Computed values

Task: estimate the SevenNet-0 (machine-learned potential) result for MnRh in Pm-3m.
Answer: unit cell volume (Z = 1) 28.15 Å³